Simulation summary

formula, symmetry, functional, result
Au5Sn with 1/4 substitution of Sn atoms by Ga, -, r2SCAN, relative formation volume ΔV_f/V_elements -3.89 %; formation enthalpy -0.0298 eV/atom; decomposition energy (compound minus competing phases) 0.036 eV/atom
Ca4Ag2Au5, P2/m, r2SCAN, energy above the hull (EAH) 68 meV atom⁻¹; crystal binding energy relative to isolated atoms 3.45 eV per atom; density of states at the Fermi level 0.32 per eV per atom; unrenormalized Sommerfeld coefficient γ_0 8.4 mJ/(mol K²); theoretical density 8.82 g/cc; heat of formation with spin-orbit effects included -0.614 eV per atom
CoVP, "Pnma, #62", r2SCAN, energy above the hull (EAH) 0.0 meV atom⁻¹; crystal binding energy relative to isolated atoms 5.10 eV per atom; density of states at the Fermi level 0.07 per eV per atom; unrenormalized Sommerfeld coefficient γ_0 0.54 mJ/(mol K²); theoretical density 6.85 g/cc
MnSeF, "P3m1, #156", r2SCAN+rVV10, energy above the hull (EAH) 226 meV atom⁻¹; crystal binding energy relative to isolated atoms 3.92 eV per atom; density of states at the Fermi level 0.37 per eV per atom; unrenormalized Sommerfeld coefficient γ_0 2.58 mJ/(mol K²); theoretical density 4.85 g/cc
L12 Ni3Mn, -, "r2SCAN, quasi-harmonic to first order, at constant pressure, with the electrons' part, if any", r2SCAN isobaric heat capacity at room temperature 94.4 J/(mol K)
PbAuEr, "F-43m, #216", r2SCAN, entropy of lattice vibrations at 50 K 24.9 J/(mol K); entropy of lattice vibrations at 100 K 62.4 J/(mol K); entropy of lattice vibrations at 200 K 109.8 J/(mol K); entropy of lattice vibrations at 298 K 138.6 J/(mol K); entropy of lattice vibrations at 600 K 190.5 J/(mol K); entropy of lattice vibrations at 1000 K 228.6 J/(mol K)
Cu3Au-type Pt3Mn, -, r2SCAN, isobaric heat capacity at room temperature 100.0 J/(mol K); gravimetric heat capacity (T = 300 K) 0.156 J/g·K; electronic specific heat C_el 2.0 J/(mol K)
MgPd3, I4/mmm, r2SCAN, energy above the hull (EAH) 9 meV atom⁻¹; crystal binding energy relative to isolated atoms 3.96 eV per atom; density of states at the Fermi level 0.49 per eV per atom; unrenormalized Sommerfeld coefficient γ_0 4.60 mJ/(mol K²); theoretical density 9.36 g/cc